[r²SCAN] Ga2SSe2 [Imm2]: lowest ω_opt(Γ) (< 0 if imaginary) = 82.74 cm⁻¹, coefficient of linear expansion at 300 K averaged over the three principal axes = 9.524 ×10⁻⁶ K⁻¹, average Grüneisen parameter at 300 K = 0.597, isobaric heat capacity at 300 K = 115.90 J/(mol K), S_298.15 = 167.90 J/(mol K)
[r²SCAN] MnPd₉Ga₂ [P4/mmm, #123]: energy above hull (E_hull) = 40 meV/atom, cohesive energy (E_coh) = 4.24 eV atom⁻¹, D(EF) = 0.74 per eV per atom, γ_band = 20.8 mJ/(mol K²), theoretical density = 10.85 g/cm^3